With r2SCAN+U, we obtain for the (0001) surface of MnInGaF6 (space group P312) (ending in half a plane of In over 3 F) an outer atoms move out from slab middle (In) of -0.42 Å.
Calculations on the (111) facet of orthorhombic MnSnSb (space group Fmmm, #69) (terminated by Sb over Mn) with DFT-r2SCAN yield an outer atoms move out from slab middle (Sb) of 0.29 Å.
With DFT-r2SCAN, we obtain for the (101) facet of tetragonal SrNi₂Ge₂ (space group I4/mmm, #139) (terminated by half a layer of Sr over Ni) an outer atoms move out from slab middle (Sr) of -0.14 Å.
Calculations on the (100) facet of β-MgSO₄ (terminated by O over S and 3 O) with DFT-r2SCAN yield an outer atoms move out from slab middle (O) of -0.02 Å.
With r2SCAN+rVV10, we obtain for the (011̄) facet of triclinic In₂SiS₃ (space group P1̄, #2) (terminated by In over InS) an outer atoms move out from slab middle (In) of -0.29 Å.
Calculations on the (001) surface of NiV2O6·4H2O (space group C2/c) (ending in H over O (out of VO2H2), O, VOH2 (out of VO2H2) and 2 O) with r2SCAN+U yield an outer atoms move out from slab middle (H) of -0.31 Å.
Calculations on the (110) facet of tetragonal Cs₂CrCl₄ (space group I4/mmm, #139) (terminated by half a layer of Cl over Cs₂CrCl₂) with r2SCAN+rVV10 yield an outer atoms move out from slab middle (Cl) of -0.06 Å.
Calculations on the (011̄2) facet of rhombohedral Ba₆Ni₅O₁₅ (space group R32, #155) (terminated by O (out of BaO) over O, Ni, O, 2 Ba (out of Ba₂O) and 2 O) with r2SCAN+U yield an outer atoms move out from slab middle (O) of -0.16 Å.
With DFT-r2SCAN, we obtain for the (001) facet of orthorhombic SrZn₅ (space group Pnma, #62) (terminated by Zn over Zn and SrZn₂) an outer atoms move out from slab middle (Zn) of -0.21 Å.
Calculations on the (001) facet of tetragonal BaMg₂Pt₂ (space group I4/mmm, #139) (terminated by half a layer of Ba over Pt) with DFT-r2SCAN yield an outer atoms move out from slab middle (Ba) of -0.21 Å.
With DFT-r2SCAN, we obtain for the (101) facet of orthorhombic Ir₂Si (space group Pnma, #62) (terminated by Ir over Si) an outer atoms move out from slab middle (Ir) of -0.47 Å.
With DFT-r2SCAN, we obtain for the (110) facet of monoclinic CoV₂S₄ (space group C2/m, #12) (terminated by S over V) an outer atoms move out from slab middle (S) of 0.14 Å.
With DFT-r2SCAN, we obtain for the (103) facet of orthorhombic ErIrGe₂ (space group Immm, #71) (terminated by ErGe₂ over 2 Ge) an outer atoms move out from slab middle (Er) of -0.20 Å and an outer atoms move out from slab middle (Ge) of -0.03 Å.
With DFT-r2SCAN, we obtain for the (110) surface of C15 HfCo2 (space group Fd-3m) (ending in half a plane of Co over HfCo) an outer atoms move out from slab middle (Co) of -0.18 Å.
Calculations on the (001) facet of monoclinic Sr₆Cr₂RuO₁₂ (space group C2/m, #12) (terminated by 3 O over 3 Sr) with DFT-r2SCAN yield an outer atoms move out from slab middle (O) of -0.03 Å.
Calculations on the (100) facet of tetragonal LaCoGe₃ (space group I4mm, #107) (terminated by LaCoGe₃ over LaCoGe₃) with DFT-r2SCAN yield an outer atoms move out from slab middle (La) of -0.11 Å, an outer atoms move out from slab middle (Co) of -0.22 Å and an outer atoms move out from slab middle (Ge) of 0.07 Å.
With DFT-r2SCAN, we obtain for the (100) facet of orthorhombic Y₂MnS₄ (space group Cmc2₁, #36) (terminated by Y₂MnS₄ over Y₂MnS₄) an outer atoms move out from slab middle (Y) of -0.19 Å and an outer atoms move out from slab middle (Mn) of -0.42 Å.
Calculations on the (10-11) surface of K5AuP2 (space group P63/mmc) (ending in K over K, K and KP) with r2SCAN+rVV10 yield an outer atoms move out from slab middle (K) of 0.12 Å.
Calculations on the (010) facet of monoclinic AgCdInSe₃ (space group Cm, #8) (terminated by AgCdInSe₃ over AgCdInSe₃) with r2SCAN+rVV10 yield an outer atoms move out from slab middle (Ag) of -0.65 Å, an outer atoms move out from slab middle (Cd) of -0.57 Å and an outer atoms move out from slab middle (In) of -0.57 Å.
Calculations on the (100) surface of YPdZn (space group Pnma) (ending in Y over Zn) with DFT-r2SCAN yield an outer atoms move out from slab middle (Y) of -0.17 Å.
Calculations on the (011) facet of orthorhombic CoNi₂ (space group Immm, #71) (terminated by half a layer of Co over Ni) with DFT-r2SCAN yield an outer atoms move out from slab middle (Co) of -0.16 Å.
Calculations on the (101) surface of Ag2Au3Ga2 (space group C2/m) (ending in Ga over AgAu) with DFT-r2SCAN yield an outer atoms move out from slab middle (Ga) of 0.00 Å.
Calculations on the (010) facet of orthorhombic CsCu₂Br₃ (space group Cmcm, #63) (terminated by half a layer of Cu over 2 Br) with r2SCAN+rVV10 yield an outer atoms move out from slab middle (Cu) of -0.66 Å.
With DFT-r2SCAN, we obtain for the (112) facet of tetragonal Fe₆GaGe (space group P4/mmm, #123) (terminated by Fe₆GaGe over Fe₆GaGe) an outer atoms move out from slab middle (Fe) of -0.06 Å, an outer atoms move out from slab middle (Ga) of 0.27 Å and an outer atoms move out from slab middle (Ge) of 0.26 Å.
Calculations on the (100) facet of defect chalcopyrite HgAl₂S₄ (terminated by half a layer of S over half a layer of S and HgAl₂) with DFT-r2SCAN yield an outer atoms move out from slab middle (S) of 0.11 Å.
With r2SCAN+rVV10, we obtain for the (010) facet of monoclinic C₆H₄Cl₃CsN₂O₃ (space group P2₁/m, #11) (terminated by O over H) an outer atoms move out from slab middle (O) of -0.30 Å.
Calculations on the (0001) facet of rhombohedral CsSmS₂ (space group R3̄m, #166) (terminated by half a layer of Cs over S) with r2SCAN+rVV10 yield an outer atoms move out from slab middle (Cs) of -0.33 Å.
With r2SCAN+rVV10, we obtain for the (102) facet of tetragonal ordered Mg₀.₅Zn₀.₅Te (space group I4̄2d, #122) (terminated by Te over Mg₂Zn₂Te₂) an outer atoms move out from slab middle (Te) of 0.18 Å.
Calculations on the (101̄4) facet of rhombohedral SbI₃ (terminated by half a layer of I over SbI₂) with r2SCAN+rVV10 yield an outer atoms move out from slab middle (I) of 0.03 Å.
Calculations on the (001) facet of orthorhombic NiCu₃ (space group Pmmm, #47) (terminated by half a layer of Cu over Cu and Ni) with DFT-r2SCAN yield an outer atoms move out from slab middle (Cu) of -0.17 Å.
Calculations on the (101̄0) facet of hexagonal Hf₃Ti₃NiSb₂ (space group P6̄2m, #189) (terminated by Hf over Sb) with DFT-r2SCAN yield an outer atoms move out from slab middle (Hf) of -0.28 Å.
Calculations on the (01-1) surface of InGa7O12 (space group P-1) (ending in 4 Ga over O) with DFT-r2SCAN yield an outer atoms move out from slab middle (Ga) of -0.64 Å.